First-principles data

Pb2ZnS3 (space group Immm, orthorhombic) / DFT-PBEsol / cell volume V (12 atoms) 267.2 Å³
Ca3TaN3 (space group Cmcm) / DFT-r2SCAN / unit cell volume 477.8 Å³ / number of atoms in the cell 28
Cu3O2(O2) (space group P21/c, monoclinic) / r2SCAN+U+rVV10 / unit cell volume 138.2 Å³ / number of formula units Z 2
Ca2SnPCl3 (space group P4/mmm, tetragonal) / rev-vdW-DF2 / unit-cell volume 186.0 Å³ / number of formula units Z 1 / volume per atom 26.57 Å³